Computed values

DFT-HSE06 predicts that ordered Si0.5Ge0.5O2 in Cmmm, orthorhombic has a calculated smallest direct gap of 4.326 eV.